DFT results

Q: What does r²SCAN+rVV10 give for P4bm Ba2TiSi2O8(100) on Pnma SrCaSi(100)?
A: The work of separation is 0.87 J/m², the shortest distance across is 2.23 Å and the interface dipole is 0.16 eV.

Task: estimate the r²SCAN+rVV10 result for orthorhombic ScGe(111)/CuAl2-type FeSn2(101).
Answer: work of separation 1.62 J/m², shortest distance across 2.50 Å and contact potential -0.0923 eV

Q: What does r²SCAN+rVV10 give for hexagonal MoTe2(0001)/rhombohedral Sb2Te3(0001)?
A: The work of separation is 0.270 J/m², the shortest distance across is 3.76 Å and the interface dipole is -0.0417 eV.

Task: estimate the r²SCAN+rVV10 result for cubic BN(100)/scheelite-type CaZnF4(001).
Answer: work of separation 2.81 J/m², shortest distance across 1.46 Å and interface dipole 2.27 eV

Q: What does r²SCAN+rVV10 give for face-centered cubic Ag(100)/monoclinic Bi2O3(010) (remark: this method failed a lab check: work of separation)?
A: The work of separation is 0.61 J/m².

Q: What does r²SCAN+rVV10 give for rhombohedral ZnSnF6(11-20)/tetragonal BaTiO3(100)?
A: The work of separation is 0.695 J/m², the shortest distance across is 1.84 Å and the interface dipole is 1.22 eV.

Q: What does r²SCAN+rVV10 give for cubic LaPd3(100)/orthorhombic Nb5B6(010)?
A: The work of separation is 4.43 J/m², the shortest distance across is 2.47 Å and the contact potential is 0.764 eV.

Task: estimate the r²SCAN+rVV10 result for cubic AuZn(110)/tetragonal InGaP2(100) [zincblende (110)], fit 2 (remark: this method failed a lab check: work of separation).
Answer: work of separation 1.48 J/m²

Q: What does r²SCAN+rVV10 give for P63/mmc Sr(10-10) on Pnma PtSi(011)?
A: The work of separation is 2.26 J/m², the shortest distance across is 2.96 Å and the contact potential is -2.36 eV.

Q: What does r²SCAN+rVV10 give for rhombohedral KTbS2(10-14)/hexagonal MoSe2(0001)?
A: The work of separation is 0.337 J/m², the shortest distance across is 3.44 Å and the interface dipole is -0.229 eV.

Q: What does r²SCAN+rVV10 give for hexagonal Cr2AlC(0001)/hexagonal HfB2(0001)?
A: The work of separation is 6.07 J/m², the shortest distance across is 2.04 Å and the contact potential is -1.45 eV.

Task: estimate the r²SCAN+rVV10 result for P63mc GaN(11-20) on R-3m CdCN2(11-20), fit 3.
Answer: work of separation 0.974 J/m², shortest distance across 1.96 Å and interface dipole 0.773 eV